When AgCu2NiCl6 (space group R-3, #148) is calculated with HSE06, the calculated gap of one spin is 3.50 eV.